Computed values

Compound & Symmetry & Method & Remark & Result \\
\hline
Hf3MoW2N6 & R32 & HSE06 & - & unit cell volume (hexagonal axes) 449.2 Å³; number of atoms in the cell 36 \\
ordered Ge$_{0.4}$Si$_{0.6}$ & #160 & Tersoff (force field) & - & unit cell volume (hexagonal axes) 630.6 Å³; number of atoms in the cell 30 \\
beta-Ti & - & LDA & - & cell volume V 31.66 Å³; number of atoms in the cell 2 \\
SnZnO$_{2}$ & #11 & LDA & - & cell volume V (8 atoms) 115.5 Å³ \\
Li$_{2}$MnN$_{2}$ & #82 & r²SCAN+rVV10 & - & volume of the conventional unit cell (20 atoms) 213.8 Å³ \\
MgCd$_{5}$P$_{2}$Cl$_{6}$ & #164 & r²SCAN+rVV10 & - & cell volume 348.3 Å³; number of formula units Z 1; volume per atom 24.88 Å³ \\
Ca4AgInN2 & Amm2 & r2SCAN & - & unit cell volume 341.4 Å³; number of atoms in the cell 16 \\
Na3N & P6/mmm & r2SCAN & - & cell volume V 79.48 Å³; number of atoms in the cell 4 \\
Sn2OF2 & C2/m & r²SCAN+rVV10 & - & unit-cell volume 360.8 Å³; number of atoms in the cell 20 \\
Cr$_{2}$BeSiB$_{2}$ & #38 & r2SCAN & - & volume of the conventional unit cell (Z = 2) 104.9 Å³ \\
GeHf3Si2N8 & Pm & PBE & - & unit-cell volume 198.4 Å³; number of formula units Z 1 \\
Ra$_{2}$PO$_{2}$N$_{2}$H & #62 & r²SCAN+rVV10 & - & cell volume 489.9 Å³; number of atoms in the cell 32 \\
Ca$_{2}$PtP & #38 & SevenNet-l3i5 (machine-learned potential) & - & unit-cell volume (Z = 2) 181.9 Å³; volume per atom 22.73 Å³ \\
Ti2Zn3Si & Pbam & r2SCAN & - & cell volume V 347.0 Å³; number of formula units Z 4 \\
ZrTi$_{2}$Ni$_{3}$As & #63 & r2SCAN & - & conventional cell volume (Z = 4) 414.1 Å³; volume per atom 14.79 Å³ \\
Zn$_{3}$Cd$_{5}$S$_{8}$ & #6 & r2SCAN & - & unit-cell volume 369.3 Å³; number of formula units Z 1 \\
SrCu$_{4}$As$_{2}$ & #166 & r2SCAN & - & volume of the unit cell (hexagonal axes, 21 atoms) 353.4 Å³ \\
CuPt-ordered InGaP$_{2}$ & - & WC & - & unit cell volume (hexagonal axes) 277.5 Å³; number of formula units Z 3 \\
CaO$_{4}$ & #10 & SevenNet-0 (machine-learned potential) & doubtful: it relaxed to a cell whose proportions differ from the given one's by over 8% & unit cell volume 75.62 Å³; number of formula units Z 1 \\
cubic antiperovskite Ni$_{3}$GaN & - & PBE & - & volume of the conventional unit cell (5 atoms) 54.17 Å³ \\
pyrite-type PdS$_{2}$ & #205 & r2SCAN & - & cell volume V (Z = 4) 208.2 Å³ \\
ordered Mg$_{0.75}$Hg$_{0.25}$Te & #215 & r²SCAN+rVV10 & - & unit cell volume (8 atoms) 269.4 Å³ \\
CsAuHgSe$_{2}$ & #67 & HSE06 & - & cell volume (20 atoms) 663.5 Å³ \\
Mg2GeSiN4 & Pc & PET-MAD-S 1.6+D3(BJ) (machine-learned potential) & - & unit cell volume 176.8 Å³; number of formula units Z 2 \\
Pd3CuAl & Cmmm & r2SCAN & - & conventional cell volume (20 atoms) 278.4 Å³ \\
InAlPBi & P3m1 & PBEsol & - & unit-cell volume 111.9 Å³; number of formula units Z 1 \\
ZrNb$_{7}$N$_{8}$ & #47 & vdW-DF-C09 & - & cell volume V 172.4 Å³; number of atoms in the cell 16 \\
Ba$_{6}$Zn$_{6}$HfS$_{14}$ & #140 & r2SCAN & - & unit cell volume (108 atoms) 2649 Å³ \\
Pb6SSeTe4 & Cm & r2SCAN & - & cell volume 786.4 Å³; number of atoms in the cell 24 \\
PtSeO$_{4}$ & #82 & PBEsol & - & cell volume V 161.3 Å³; number of formula units Z 2; volume per atom 13.44 Å³ \\
ordered WPtS$_{3}$Te$_{0.5}$Se$_{0.5}$ & #8 & GFN1-xTB (tight binding) & - & unit cell volume 452.8 Å³; number of atoms in the cell 24 \\
K$_{2}$ScBO$_{4}$ & #216 & PET-MAD-S 1.6 (machine-learned potential) & - & unit cell volume (32 atoms) 482.3 Å³ \\